| Crystal | Theory | Theoretical least direct gap [eV] |
|---|---|---|
| spinel zinc chromite | optB88-vdW | 1.69 |